We ran r2SCAN, for the best-conducting or the mean polarisation on Mg₂Ti₂WN₅ [P6₃/mmc] (remark: above a zero of ε1 at 1.03 eV that is too damped to count) and found that its lowest plasmon energy for the most conductive or the average polarisation is 12.46 eV.

We ran r2SCAN, for the best-conducting or the mean polarisation on Pr₃Nd₂N₄ [P3̄m1] (remark: above a zero of ε1 at 1.41 eV that is too damped to count) and found that its lowest plasmon energy for the most conductive or the average polarisation is 12.26 eV.